Simulation summary

r²SCAN gives YCl (space group R-3m) a cell volume V (hexagonal axes, 12 atoms) of 345.7 Å³.